Computed values

Q: What does r2SCAN meta-GGA give for LaNi2Rh3 (space group P6/mmm)?
A: The 5d orbital population per La atom (occupied states) is 2.2, the centroid of the occupied La 5d PDOS (EF = 0) is -2.57 eV, the 4f orbital population per La atom (occupied states) is 0.2, the centroid of the occupied La 4f PDOS (EF = 0) is -1.69 eV, the 3d orbital population per Ni atom (occupied states) is 8.8 and the centroid of the occupied Ni 3d PDOS (EF = 0) is -1.68 eV.